Calculated properties

formula  symmetry  case  theory  remark  result  experiment
Ba3Zr2O7  I4/mmm  Al on Zr's site, in the growth that favours it most  r2SCAN with HSE06 band edges  further charges may be stable  defect formation energy at the valence band maximum (q = +1) 0.70 eV; defect formation energy at the valence band maximum (q = 0) 1.44 eV; defect formation energy at the valence band maximum (q = -1) 2.60 eV  -
C8H2Br4S2  C2/c  -  r2SCAN+rVV10  -  ΔE(VB1–VB2) 0.00 eV  -
Cs2Ag2Ni(SCN)6·2H2O  P2_1/c  -  r2SCAN+rVV10 shifted to the HSE06 gap  -  refractive index n (λ → ∞) 1.85; ε∞ 3.42; n at 589 nm 1.89; birefringence in the long-wavelength limit 0.273; birefringence Δn at 589 nm 0.296; V-number 31  -
Ni6AlTe2  Cm  -  r2SCAN+rVV10  -  D(E) averaged from about 0.4 eV below to about 0.4 eV above EF 0.718 states/eV per atom  -
ordered Mg0.8Cd0.2Se  P3m1  electrons as charge carriers  HSE06+SOC  -  Seebeck coefficient at 300 K and a carrier concentration of 1e+18 cm⁻³ -311 uV/K; Seebeck coefficient at 300 K and a carrier concentration of 1e+19 cm⁻³ -126 uV/K; Seebeck coefficient at 300 K and a carrier concentration of 1e+20 cm⁻³ -17 uV/K  -
CsAlF4·2H2O  C2/c  -  DFT-r2SCAN  -  Al quadrupolar coupling magnitude 4.31 MHz; position of the highest-frequency peak in the aluminum NQR spectrum 1.27 MHz; zz component of the O electric-field-gradient tensor in its principal axis system -13.7 ×10²¹ V/m²; EFG asymmetry parameter η at the O site 0.60; O quadrupolar coupling magnitude 8.49 MHz; position of the highest-frequency peak in the oxygen NQR spectrum 2.40 MHz  -
GeIn2Te  I-42d  -  r2SCAN+rVV10  -  one-dimensional rms displacement of In atoms at 0 K 0.045 Å; one-dimensional rms displacement of Ge atoms at 0 K 0.046 Å; one-dimensional rms displacement of Te atoms at 0 K 0.041 Å  -
Ba3O9Sb2Sc  P-3m1  -  DFT-r2SCAN  -  calculated E_gap 0.00 eV  -
FeO4Ta  P2/c  -  DFT-HSE06  -  calculated E_gap 3.64 eV  -
F6MgRu  R-3  -  DFT-r2SCAN  -  largest sphere-integrated spin magnetic moment 1.19 μB  -
As4BaCu8  I4/m  -  DFT-r2SCAN  -  enthalpy of formation -0.28 eV/atom  -
As  R-3m  -  r2SCAN+D3(BJ)  -  D(E) averaged from about 0.2 eV below to about 0.2 eV above EF 0.124 states/eV per atom  -
GeTeSe glass (atomic ratio Ge:Te:Se = 44:32:24)  -  -  r2SCAN with HSE06's shift  a learned potential made the glass; this method failed a lab check: Tauc gap, between like materials  calculated E_Tauc 0.607 eV  -
GeO6SrTe  P312  small hole polaron  DFT-r2SCAN  -  E_trap 0.89 eV; Et − Ev 2.21 eV; energy cost of the lattice distortion 1.32 eV  -
ordered InSb0.5P0.5  I-42d  -  r2SCAN+SOC  The undoped crystal's own electrons and holes change the coefficient by 10 μV/K or more up to 10¹⁸ per cm³ at 600 K and up to 10¹⁹ at 900 K, and the second set's often at heavier doping and lower temperature too. Those values, of which some even have their sign reversed, hang on the gap, and on giving electrons and holes the same relaxation time. r2SCAN usually makes a gap too narrow. HSE06 gives these bands a gap of 0.69 eV  conductivity-to-relaxation-time ratio (undoped, a direction, 300 K) 0.00032 ×10¹⁸ per Ω m s; conductivity-to-relaxation-time ratio (undoped, a direction, 600 K) 0.049 ×10¹⁸ per Ω m s; conductivity-to-relaxation-time ratio (undoped, a direction, 900 K) 0.32 ×10¹⁸ per Ω m s; c-axis electrical conductivity per relaxation time σ/τ of the undoped material at 300 K 0.00039 ×10¹⁸ per Ω m s; c-axis electrical conductivity per relaxation time σ/τ of the undoped material at 600 K 0.055 ×10¹⁸ per Ω m s; c-axis electrical conductivity per relaxation time σ/τ of the undoped material at 900 K 0.35 ×10¹⁸ per Ω m s  -
F3MnNa  R3c  -  r2SCAN+U shifted to the HSE06 gap  -  refractive index n (λ → ∞) 1.43; ε∞ 2.06; n at 589 nm 1.44; birefringence in the long-wavelength limit 0.002; birefringence Δn at 589 nm 0.002; V-number 70  F3MnNa (distorted perovskite, Pnma): refractive index = 1.425 (at 589 nm)
ordered LiTa0.25Nb0.75O3  R3  at a temperature of 600 K  DFT-r2SCAN  -  lattice contribution to the thermal conductivity 2.2 W/m·K; lattice contribution to thermal conductivity in the isotopically pure limit 2.2 W/m·K; phonon thermal conductivity for a grain size of 100 nm 2.1 W/m·K; phonon thermal diffusivity 0.61 mm²/s; isochoric heat capacity per unit volume 3.62 MJ/(m³ K); heat-capacity-weighted anharmonic linewidth-to-frequency ratio in percent 7.7  -
CuIn2Rh4Sc  P4/mmm  -  DFT-r2SCAN  metallic, and in good metals electrons carry most of the heat  Pugh's ductility index (B/G) 2.46; speed of longitudinal sound waves 5.18 km s⁻¹; shear wave velocity 2.66 km s⁻¹; average elastic wave velocity vm 2.98 km s⁻¹; Debye temperature 356 K; κL,min 0.94 W/m·K  -
Cu6GeIn(11-20)  P-6m2  -  r2SCAN+rVV10  -  work function Φ 4.44 eV  -
CTaV  P3m1  -  r2SCAN+DMFT at 600 K with a fixed double counting  -  magnetic-ion character at the poorer band edge in DMFT, set to 0 if gapless or if a wide band determines the gap 0.00 %  -
Ag2Br8NaTc  P2/m  -  r2SCAN+rVV10  -  zz component of the Tc electric-field-gradient tensor in its principal axis system 3.05 ×10²¹ V/m²; EFG asymmetry parameter η at the Tc site 0.37; Tc quadrupolar coupling magnitude 9.50 MHz; position of the highest-frequency peak in the technetium NQR spectrum 1.57 MHz  -
ClFIn2  P2_1/m  -  r2SCAN+rVV10  -  zz component of the Cl electric-field-gradient tensor in its principal axis system -2.78 ×10²¹ V/m²; EFG asymmetry parameter η at the Cl site 0.03; Cl quadrupolar coupling magnitude 5.48 MHz; position of the highest-frequency peak in the chlorine NQR spectrum 2.74 MHz; zz component of the F electric-field-gradient tensor in its principal axis system -1.50 ×10²¹ V/m²; EFG asymmetry parameter η at the F site 0.88  -
BiSc2Se  R-3m  keeping the In2BiSe lattice  DFT-HSE06  -  lowest optical-branch frequency at the BZ center (negative for an imaginary mode) 84.01 cm^-1  -
AuGa contact to AlGaN2(0001)  -  -  DFT-r2SCAN  -  interfacial energy 1.31 J m-2  -
Al3HfNiRh2Zr2  Amm2  -  DFT-r2SCAN  -  elastic constant C44 71.3 GPa; elastic constant C55 89.5 GPa; elastic constant C66 94.9 GPa  -
Fm-3m Al(110) on P2_13 RhSi(110), fit 2  -  -  r2SCAN+rVV10  -  W_sep 2.40 J m-2; shortest nearest-neighbor distance across the interface 2.42 Å; work function of the film minus that of the substrate -0.827 eV  -
Ta2Ir2GaSb  I-42d  -  DFT-r2SCAN  -  calculated E_gap 0.94 eV  -
cristobalite-like GeSe2  I-42d  Se on the Ge site (Se_Ge)  r2SCAN+rVV10 with HSE06 band edges  -  no. of unpaired electrons for defect charge +2 0.00; no. of unpaired electrons for defect charge 0 0.00; no. of unpaired electrons for defect charge -1 1; no. of unpaired electrons for defect charge -2 0.00  -
Pr2Ta2O7Cl2  C2/m  (40-1) surface, ending in Cl over O, from the bulk band edges  DFT-HSE06  4f levels left out  surface ionisation energy 8.08 eV  -
P21/m HfS3(001) on R-3c Al2O3(01-12)  -  -  r2SCAN+rVV10 with HSE06 band edges  -  valence band offset ΔEv (positive if lower in the substrate) 1.25 eV; conduction band offset ΔEc (positive if lower in the substrate) -5.01 eV  -
Cmcm CaTi2O4(001) on Pm-3m BaSnO3(100)  -  -  r2SCAN+rVV10  this method failed a lab check: work of separation  W_sep 2.68 J m-2  -
Rh4Sc5Sn  P4/mmm  -  DFT-r2SCAN  -  G 51.9 GPa; elastic modulus (E) 136 GPa; Poisson's ratio ν 0.31; calculated density 7.02 g/cm³; bulk modulus 120 GPa; universal elastic anisotropy index 0.47  -